Compound	Symmetry	System	Functional	Remark	Result
Pd$_3$AuBi$_6$Sb$_2$	R$\bar{3}$, rhombohedral	substitutional Zn on the Au site, 1/4 substitution	HSE03	-	DOS near E$_F$ (about ±0.4 eV) 0.403 states/eV per atom
Pd$_5$Ag$_2$Sb	I4/mmm, tetragonal	-	r2SCAN	-	elastic tensor component C$_{11}$ 190 GPa; elastic tensor component C$_{12}$ 116 GPa; elastic tensor component C$_{13}$ 138 GPa; elastic tensor component C$_{33}$ 176 GPa; elastic tensor component C$_{44}$ 65.1 GPa; elastic tensor component C$_{66}$ 39.8 GPa
SnSe$_3$	P2$_1$/m, monoclinic	-	HSE06+SOC	-	S$_{undoped}$(300 K) 11 μV/K; S$_{undoped}$(600 K) 20 μV/K; S$_{undoped}$(900 K) 21 μV/K
NiPTe	P3m1, trigonal	-	MS2	doubtful: it includes the strain energy of another functional's geometry	heat of formation -0.13 eV/atom